Simulation summary

[r²SCAN] monoclinic ZnInF5 (C2/c, monoclinic): centroid of the Zn-projected phonon DOS = 199 cm-1, centroid of the In-projected phonon DOS = 177 cm-1, centroid of the F-projected phonon DOS = 280 cm-1
[r²SCAN] monoclinic La2CuSnO6 (P2_1/m, monoclinic): centroid of the La-projected phonon DOS = 129 cm-1, centroid of the Cu-projected phonon DOS = 205 cm-1, centroid of the Sn-projected phonon DOS = 217 cm-1, centroid of the O-projected phonon DOS = 383 cm-1
[r²SCAN] tetragonal Ag5(PO4)Te (P4/nmm, tetragonal): centroid of the Ag-projected phonon DOS = 84 cm-1, centroid of the P-projected phonon DOS = 600 cm-1, centroid of the O-projected phonon DOS = 471 cm-1, centroid of the Te-projected phonon DOS = 111 cm-1
[r2SCAN+rVV10] Ag2HgSiTe2Se2 (C2): centroid of the Ag-projected phonon DOS = 75 cm-1, centroid of the Hg-projected phonon DOS = 53 cm-1, centroid of the Si-projected phonon DOS = 329 cm-1, centroid of the Te-projected phonon DOS = 110 cm-1, centroid of the Se-projected phonon DOS = 145 cm-1
[r²SCAN] CrB-type ZrAl (Cmcm, orthorhombic): centroid of the Zr-projected phonon DOS = 152 cm-1, centroid of the Al-projected phonon DOS = 275 cm-1
[r2SCAN+rVV10] orthorhombic CaCl2·2H2O (Pbcn, orthorhombic): centroid of the Ca-projected phonon DOS = 193 cm-1, centroid of the O-projected phonon DOS = 362 cm-1, centroid of the H-projected phonon DOS = 1622 cm-1, centroid of the Cl-projected phonon DOS = 145 cm-1
[r2SCAN+rVV10] orthorhombic GeAsTe (Pnna, orthorhombic): centroid of the Ge-projected phonon DOS = 185 cm-1, centroid of the As-projected phonon DOS = 160 cm-1, centroid of the Te-projected phonon DOS = 98 cm-1
[r2SCAN+U] BaYFeO4 (Pnma): centroid of the Ba-projected phonon DOS = 105 cm-1, centroid of the Y-projected phonon DOS = 197 cm-1, centroid of the Fe-projected phonon DOS = 260 cm-1, centroid of the O-projected phonon DOS = 376 cm-1
[r²SCAN] hexagonal La4NS3Cl3 (P6_3mc, hexagonal): centroid of the La-projected phonon DOS = 112 cm-1, centroid of the N-projected phonon DOS = 432 cm-1, centroid of the S-projected phonon DOS = 203 cm-1, centroid of the Cl-projected phonon DOS = 150 cm-1
[r2SCAN+rVV10] triclinic Cd(CH4N2S)2(SCN)2·2H2O (P-1, triclinic): centroid of the Cd-projected phonon DOS = 95 cm-1, centroid of the C-projected phonon DOS = 828 cm-1, centroid of the O-projected phonon DOS = 327 cm-1, centroid of the N-projected phonon DOS = 616 cm-1, centroid of the H-projected phonon DOS = 1688 cm-1, centroid of the S-projected phonon DOS = 245 cm-1
[r²SCAN] Mg9Si5 (P63/m): ⟨ω_ph⟩ = 218 cm-1, first-moment Debye temperature = 418 K, maximum phonon gap = 0 cm-1, E_ZPE = 40.6 meV/atom, specific heat at constant volume at 298 K = 0.880 J/(g K)
[r²SCAN] rhombohedral ZnPdO3 (R-3, rhombohedral): centroid of the Zn-projected phonon DOS = 171 cm-1, centroid of the Pd-projected phonon DOS = 267 cm-1, centroid of the O-projected phonon DOS = 468 cm-1
[r²SCAN] orthorhombic ZnTa2O6 (Pbcn, orthorhombic): centroid of the Zn-projected phonon DOS = 164 cm-1, centroid of the Ta-projected phonon DOS = 172 cm-1, centroid of the O-projected phonon DOS = 459 cm-1
[r²SCAN] tetragonal Mg2CoIr5B2 (P4/mbm, tetragonal): centroid of the Mg-projected phonon DOS = 260 cm-1, centroid of the Co-projected phonon DOS = 223 cm-1, centroid of the Ir-projected phonon DOS = 132 cm-1, centroid of the B-projected phonon DOS = 521 cm-1
[r2SCAN+rVV10] orthorhombic BaIn2Te4 (Cccm, orthorhombic): centroid of the Ba-projected phonon DOS = 74 cm-1, centroid of the In-projected phonon DOS = 115 cm-1, centroid of the Te-projected phonon DOS = 95 cm-1
[r²SCAN] tetragonal BaCr2As2 (I4/mmm, tetragonal): centroid of the Ba-projected phonon DOS = 79 cm-1, centroid of the Cr-projected phonon DOS = 185 cm-1, centroid of the As-projected phonon DOS = 151 cm-1